Computed values

* Rh8Pt (space group I4/mmm, no. 139): r²SCAN energy above the hull (EAH) 0.0 meV atom⁻¹, cohesive energy (E_coh) 5.48 eV per atom, total density of states (TDOS) at EF 1.32 per eV per atom, bare electronic specific heat coefficient γ 28.08 mJ/(mol K²), ρ 13.53 g/cm3, spin-orbit-corrected formation energy per atom -0.014 eV per atom